DFT results

* NaBO2 (space group R-3c), wavelength: 248, thickness: 2000, diameter: 50, bias: 3, gap: HSE06, bands: semilocal, hole mobility: 0.5: a photodiode's simulation (drift-diffusion from r2SCAN and HSE06, with an input set by hand) (remark: with an input set by hand) quantum efficiency at a wavelength of 248 nm 0.00 %, bandwidth-efficiency product 0.00 GHz